| formula | space group | theory | result |
|---|---|---|---|
| LiRhSe2 | P-3m1 | PBEsol, harmonic | PBEsol first phonon gap edge ratio (upper/lower, 1 if gapless) 1.13; PBEsol zero-point energy 35.9 meV/atom; vibrational contribution to the entropy at T = 298 K from DFT-PBEsol 118.4 J/(mol K) |
| BaSmCuFeO5 | P4mm | PBEsol, harmonic, at constant volume | constant-volume heat capacity at 298 K (PBEsol, harmonic approximation) 189.0 J/(mol K) |